According to r2SCAN, ErMn2B6 (Immm) has a ΔEf of -0.6 eV/atom.
At the r2SCAN + spin-orbit coupling level, holes in Zr2RuPtSb2 (I-42d) (remark: The undoped crystal's own electrons and holes change the coefficient by 10 μV/K or more up to 10¹⁸ per cm³ at 900 K, and the second set's often at heavier doping and lower temperature too. Those values hang on the gap, and on giving electrons and holes the same relaxation time. HSE06 gives these bands a gap of 1.59 eV) shows a thermoelectric power at 300 K and a carrier density of 1e+18 cm⁻³ of 548 μV/K, a thermoelectric power at 300 K and a carrier density of 1e+19 cm⁻³ of 354 μV/K, a thermoelectric power at 300 K and a carrier density of 1e+20 cm⁻³ of 193 μV/K and a thermoelectric power at 300 K and a carrier density of 1e+21 cm⁻³ of 107 μV/K.
According to r2SCAN, La2CuAu3 (Pmm2) has a bulk modulus of 82 GPa.
According to r2SCAN with HSE06 band edges, the point defect Li_Sr in Sr₂Pt(OH)₈ (No. 14) (remark: further charges may be stable) has a ZPL position for electron capture by a center of charge 0 of 3.07 eV, a lattice reorganization energy λ (e⁻ capture, initial q = 0) of 1.10 eV, an avg. phonon energy (e⁻ capture at q = 0) of 98 meV, a lower bound on the Huang–Rhys factor S for electron capture in charge state 0 of 11.2, a classical electron capture barrier for charge state 0 of 0.88 eV and an emission peak energy for radiative electron capture in charge state 0 of 1.97 eV.